Simulation summary

| crystal | space group | method | result |
|---|---|---|---|
| Y₃Rh₂AgIn₃ | #189 | r2SCAN meta-GGA | distance to the convex hull 13 meV atom⁻¹; cohesive energy per atom 4.42 eV atom⁻¹; density of states at the Fermi level 0.64 per eV per atom; unenhanced Sommerfeld coefficient γ 13.50 mJ/(mol K²); density 7.85 g/cm³ |
| Hf2Ni4AlSi3 | P-4m2 | r2SCAN meta-GGA | distance to the convex hull 56 meV atom⁻¹; cohesive energy per atom 5.65 eV atom⁻¹; density of states at the Fermi level 0.48 per eV per atom; unenhanced Sommerfeld coefficient γ 11.3 mJ/(mol K²); density 8.60 g/cm³; E_form (SOC) -0.751 eV atom⁻¹ |
| ScZr₃Rh₁₂ | #123 | r2SCAN meta-GGA | distance to the convex hull 2 meV atom⁻¹; cohesive energy per atom 6.11 eV atom⁻¹; density of states at the Fermi level 0.87 per eV per atom; unenhanced Sommerfeld coefficient γ 32.8 mJ/(mol K²); density 10.69 g/cm³ |
| Ba₂Pt₂Sb | #15 | r2SCAN+rVV10 | distance to the convex hull 87 meV atom⁻¹; cohesive energy per atom 4.85 eV atom⁻¹; density of states at the Fermi level 0.62 per eV per atom; unenhanced Sommerfeld coefficient γ 7.35 mJ/(mol K²); density 9.73 g/cm³; E_form (SOC) -0.915 eV atom⁻¹ |
| HfTaAu | #129 | r2SCAN meta-GGA | distance to the convex hull 36 meV atom⁻¹; cohesive energy per atom 6.27 eV atom⁻¹; density of states at the Fermi level 0.75 per eV per atom; unenhanced Sommerfeld coefficient γ 5.28 mJ/(mol K²); density 16.34 g/cm³; E_form (SOC) -0.374 eV atom⁻¹ |
| La4MgRu | F-43m | r2SCAN meta-GGA | distance to the convex hull 0.0 meV atom⁻¹; cohesive energy per atom 4.19 eV atom⁻¹; density of states at the Fermi level 0.93 per eV per atom; unenhanced Sommerfeld coefficient γ 13.08 mJ/(mol K²); density 6.16 g/cm³ |
| Eu2RhIrSn4 | Amm2 | r2SCAN meta-GGA | distance to the convex hull 2 meV atom⁻¹; cohesive energy per atom 4.43 eV atom⁻¹; density of states at the Fermi level 0.57 per eV per atom; unenhanced Sommerfeld coefficient γ 10.72 mJ/(mol K²); density 9.62 g/cm³; E_form (SOC) -0.687 eV atom⁻¹ |
| KAg₄Hg₃F₁₂ | #204 | r2SCAN meta-GGA | distance to the convex hull 68 meV atom⁻¹; cohesive energy per atom 2.73 eV atom⁻¹; density of states at the Fermi level 0.29 per eV per atom; unenhanced Sommerfeld coefficient γ 13.8 mJ/(mol K²); density 6.63 g/cm³; E_form (SOC) -1.509 eV atom⁻¹ |
| Zr₂RhCu | #11 | r2SCAN meta-GGA | distance to the convex hull 0.0 meV atom⁻¹; cohesive energy per atom 5.71 eV atom⁻¹; density of states at the Fermi level 0.55 per eV per atom; unenhanced Sommerfeld coefficient γ 5.24 mJ/(mol K²); density 8.10 g/cm³ |
| ScIr6Si4 | P-6m2 | r2SCAN meta-GGA | distance to the convex hull 8 meV atom⁻¹; cohesive energy per atom 6.81 eV atom⁻¹; density of states at the Fermi level 0.27 per eV per atom; unenhanced Sommerfeld coefficient γ 7.0 mJ/(mol K²); density 13.75 g/cm³; E_form (SOC) -0.833 eV atom⁻¹ |
| ScNbGe | #129 | r2SCAN meta-GGA | distance to the convex hull 0.0 meV atom⁻¹; cohesive energy per atom 5.50 eV atom⁻¹; density of states at the Fermi level 0.45 per eV per atom; unenhanced Sommerfeld coefficient γ 3.18 mJ/(mol K²); density 6.13 g/cm³ |
| LaPd₂ZnAl | #119 | r2SCAN meta-GGA | distance to the convex hull 48 meV atom⁻¹; cohesive energy per atom 4.20 eV atom⁻¹; density of states at the Fermi level 0.51 per eV per atom; unenhanced Sommerfeld coefficient γ 6.00 mJ/(mol K²); density 7.51 g/cm³ |